RPA+ on HSE06's orbitals gives lithium diffusing interstitially in diamond-cubic carbon (1+ charge state) a migration energy for three-dimensional diffusion of 1.92 eV.
r2SCAN meta-GGA gives V migration by the interstitial mechanism in GaP [F-43m] (zinc-blende, charge 0, unpaired electrons: 5) a migration barrier in all three dimensions of 0.91 eV.